{"compound": "wurtzite GaAs", "space_group": "P63mc", "system": "Ga on As's site", "method": "HSE", "double acceptor level (2-/-) above E_v [eV]": 0.78, "double acceptor level (2-/-) below E_c [eV]": 0.56}
{"compound": "InSiTe3", "space_group": "P-31m", "system": "substitutional nitrogen on the tellurium site", "method": "r²SCAN+rVV10 with HSE06 band edges", "acceptor ionization energy (-/0) [eV]": 0.02, "acceptor level (-/0) below E_c [eV]": 0.93}
{"compound": "glassy HfO2", "system": "interstitial hydrogen atom, mean of the individual site values", "method": "r²SCAN", "remark": "the same calculation in HSE06 failed its lab check; a learned potential made the glass", "donor level (0/+) above E_v [eV]": 4.07, "acceptor ionization energy (-/0) [eV]": 1.68, "transition level (-/+) above E_v [eV]": 2.88}
{"compound": "β-Si3N4", "space_group": "P63/m", "system": "Ti on Si's site next to interstitial H", "method": "r²SCAN", "donor level (0/+) above E_v [eV]": 2.39, "acceptor ionization energy (-/0) [eV]": 2.08, "double acceptor level (2-/-) above E_v [eV]": 4.19}
{"compound": "ordered In0.75Al0.25P", "space_group": "P-43m", "system": "substitutional oxygen on the phosphorus site", "method": "HSE", "remark": "further charges may be stable", "transition level (-/+) above E_v [eV]": 1.30, "transition level (-/+) below E_c [eV]": 0.71}
{"compound": "Li4NbO12Ta3", "space_group": "R3", "system": "substitutional tungsten on the tantalum site, site at 0 0 0.39, multiplicity 3, Wyckoff letter a", "method": "HSE", "donor level (0/+) above E_v [eV]": 4.12, "donor ionization energy (0/+) [eV]": 1.06, "acceptor ionization energy (-/0) [eV]": 4.35, "acceptor level (-/0) below E_c [eV]": 0.83, "double acceptor level (2-/-) above E_v [eV]": 4.55, "double acceptor level (2-/-) below E_c [eV]": 0.63}
{"compound": "amorphous Al2SiO5", "system": "electrons trapped by the film itself, mean over sites", "method": "HSE", "remark": "this method failed its lab check; a learned potential made the glass; HSE06 spreads holes too much in silica", "double acceptor level (2-/-) above E_v [eV]": 4.89, "double acceptor level (2-/-) below E_c [eV]": 0.85, "transition level (2-/0) above E_v [eV]": 5.30, "transition level (2-/0) below E_c [eV]": 0.44}
{"compound": "elemental silicon (Si)", "system": "gallium-vacancy complex", "method": "r²SCAN", "remark": "at or just beyond a band edge in HSE06", "double acceptor level (2-/-) above E_v [eV]": 1.00}
{"compound": "magnesium monoxide (MgO)", "system": "oxygen divacancy", "method": "HSE", "transition level (3+/4+) above E_v [eV]": 1.67, "transition level (3+/4+) below E_c [eV]": 4.87, "triple donor level (2+/3+) above E_v [eV]": 2.34, "triple donor level (2+/3+) below E_c [eV]": 4.21, "double donor level (+/2+) above E_v [eV]": 3.11, "double donor level (+/2+) below E_c [eV]": 3.43}
{"compound": "AlSb", "space_group": "F-43m", "system": "Te on Sb's site", "method": "HSE", "remark": "further charges may be stable", "donor level (0/+) above E_v [eV]": 1.73, "donor ionization energy (0/+) [eV]": 0.04, "observed": "AlSb (F-43m): defect level below the conduction band 0.068 eV (for Te, donor); AlSb (zincblende, F-43m): defect level below the conduction band 0.07 eV (for Te, donor)"}
{"compound": "Tb3WO6(BO3)", "space_group": "P63", "system": "O vacancy, site 6c at 0.2 0.73 0.67", "method": "r²SCAN with HSE06 band edges", "remark": "further charges may be stable; 4f levels left out", "double donor level (+/2+) above E_v [eV]": 3.52, "double donor level (+/2+) below E_c [eV]": 1.35, "donor level (0/+) above E_v [eV]": 3.77, "donor ionization energy (0/+) [eV]": 1.09}
{"compound": "wurtzite GaN", "space_group": "P63mc", "system": "Mg on Ga's site next to a vacancy of N", "method": "r²SCAN", "transition level (0/2+) above E_v [eV]": 0.22}
{"compound": "rhombohedral barium titanium oxide", "system": "interstitial oxygen", "method": "DD-RSH-CAM", "double donor level (+/2+) above E_v [eV]": 0.55, "double donor level (+/2+) below E_c [eV]": 4.68, "donor level (0/+) above E_v [eV]": 1.55, "donor ionization energy (0/+) [eV]": 3.67, "transition level (2-/0) above E_v [eV]": 3.64, "transition level (2-/0) below E_c [eV]": 1.58}
{"compound": "AgInSTe", "space_group": "Cc", "system": "substitutional strontium on the silver site", "method": "r²SCAN+rVV10 with HSE06 band edges", "donor level (0/+) above E_v [eV]": 1.14, "donor ionization energy (0/+) [eV]": 0.01}
{"compound": "FO3TaZn", "space_group": "P-1", "system": "substitutional cobalt on the zinc site", "method": "r²SCAN with HSE06 band edges", "remark": "further charges may be stable", "acceptor ionization energy (-/0) [eV]": 4.81, "acceptor level (-/0) below E_c [eV]": 1.17, "double acceptor level (2-/-) above E_v [eV]": 5.60, "double acceptor level (2-/-) below E_c [eV]": 0.37}
{"compound": "BCa3N3", "space_group": "P4/mmm", "system": "interstitial hydrogen atom", "method": "r²SCAN with HSE06 band edges", "remark": "further charges may be stable", "transition level (-/+) above E_v [eV]": 1.18, "transition level (-/+) below E_c [eV]": 0.15}
{"compound": "4H-carborundum", "system": "substitutional strontium on the silicon site, site at 0 0 0, multiplicity 2, Wyckoff letter a", "method": "HSE", "double acceptor level (2-/-) above E_v [eV]": 1.81, "double acceptor level (2-/-) below E_c [eV]": 1.34}
{"compound": "monoclinic Y2O3", "space_group": "C2/m", "system": "N on O's site, site 2a at 0 0 0", "method": "r²SCAN with HSE06 band edges", "remark": "further charges may be stable", "transition level (0/3+) above E_v [eV]": 1.33, "transition level (0/3+) below E_c [eV]": 4.27, "acceptor ionization energy (-/0) [eV]": 2.06, "acceptor level (-/0) below E_c [eV]": 3.54}
{"compound": "Li8N2Te", "space_group": "I41md", "system": "interstitial Te", "method": "HSE", "remark": "further charges may be stable", "double acceptor level (2-/-) above E_v [eV]": 2.23, "double acceptor level (2-/-) below E_c [eV]": 1.16}
{"compound": "La2O5S2Ti2", "space_group": "I4/mmm", "system": "missing oxygen atom, 8g site at (0, 0.5, 0.09)", "method": "DD-RSH-CAM", "remark": "further charges may be stable; By its imaginary polar vibration the perfect crystal would distort at 0 K, and these numbers are for the undistorted form", "double donor level (+/2+) above E_v [eV]": 1.78, "double donor level (+/2+) below E_c [eV]": 0.99}
{"compound": "In6WO12", "space_group": "R-3", "system": "Nb on W's site", "method": "DD-RSH-CAM", "transition level (-/+) above E_v [eV]": 1.95, "transition level (-/+) below E_c [eV]": 2.74}
{"compound": "aluminium nitride (AlN)", "system": "pair made of substitutional beryllium on the aluminum site and substitutional sulfur on the nitrogen site", "method": "HSE", "donor level (0/+) above E_v [eV]": 0.30, "donor ionization energy (0/+) [eV]": 5.30}
{"compound": "Ba5O6Sr", "space_group": "C2/m", "system": "missing strontium atom", "method": "r²SCAN with HSE06 band edges", "remark": "further charges may be stable", "double acceptor level (2-/-) above E_v [eV]": 0.47, "double acceptor level (2-/-) below E_c [eV]": 3.01}
{"compound": "AlBCu2Se4", "space_group": "I-4", "system": "substitutional vanadium on the copper site, site at 0 0 0, multiplicity 2, Wyckoff letter a", "method": "r²SCAN with HSE06 band edges", "double acceptor level (2-/-) above E_v [eV]": 2.33, "double acceptor level (2-/-) below E_c [eV]": 0.30}
{"compound": "sodium hydrogen phosphoramidate (NaPO3NH3)", "space_group": "P63", "system": "missing sodium atom", "method": "HSE", "remark": "further charges may be stable", "acceptor ionization energy (-/0) [eV]": 0.62, "acceptor level (-/0) below E_c [eV]": 6.44}
{"compound": "Ba2N2Zn", "space_group": "I4/mmm", "system": "substitutional lanthanum on the barium site", "method": "DD-RSH-CAM", "remark": "further charges may be stable", "donor level (0/+) above E_v [eV]": 1.65, "donor ionization energy (0/+) [eV]": 0.01}
{"compound": "hafnium(IV) sulfide (HfS2)", "space_group": "R-3m", "system": "missing hafnium atom", "method": "r²SCAN+rVV10 with HSE06 band edges", "remark": "further charges may be stable", "transition level (2-/0) above E_v [eV]": 1.22, "transition level (2-/0) below E_c [eV]": 0.60, "transition level (4-/2-) above E_v [eV]": 1.55, "transition level (4-/2-) below E_c [eV]": 0.27}
{"compound": "Na4GeO4", "space_group": "P-1", "system": "Mg on Na's site, site 2i at 0.26 0.24 0.01", "method": "HSE", "donor level (0/+) above E_v [eV]": 4.51, "donor ionization energy (0/+) [eV]": 0.15}
{"compound": "2H-molybdenum sulfoselenide", "space_group": "P63mc", "system": "substitutional fluorine on the selenium site", "method": "DD-RSH-CAM", "donor level (0/+) above E_v [eV]": 0.38, "donor ionization energy (0/+) [eV]": 0.95}
{"compound": "sperrylite (platinum diarsenide)", "system": "substitutional silicon on the arsenic site", "method": "r²SCAN with HSE06 band edges", "acceptor ionization energy (-/0) [eV]": 0.00, "acceptor level (-/0) below E_c [eV]": 0.60}
{"compound": "vanadia (V2O5)", "space_group": "Pnma", "system": "substitutional cerium on the vanadium site, Wyckoff position 4c at (0.07, 0.25, 0.11)", "method": "r²SCAN+rVV10 with HSE06 band edges", "donor level (0/+) above E_v [eV]": 1.80, "donor ionization energy (0/+) [eV]": 1.76, "acceptor ionization energy (-/0) [eV]": 1.84, "acceptor level (-/0) below E_c [eV]": 1.72}
{"compound": "h-yttrium indate", "system": "substitutional magnesium on the indium site", "method": "HSE", "double donor level (+/2+) above E_v [eV]": 0.21, "double donor level (+/2+) below E_c [eV]": 3.38, "transition level (-/+) above E_v [eV]": 0.98, "transition level (-/+) below E_c [eV]": 2.61}